First-principles data

RhAgS2 (R3m, rhombohedral)
functional: DFT-PBEsol
ΔE relative to R-3m: 35.77 meV/atom
mh* (harmonic average over directions): 1.677 mₑ
isotropic shear modulus μ (Hill approximation): 31.48 GPa
Young's modulus (Voigt–Reuss–Hill average): 86.08 GPa
Poisson's ratio (Voigt–Reuss–Hill average): 0.367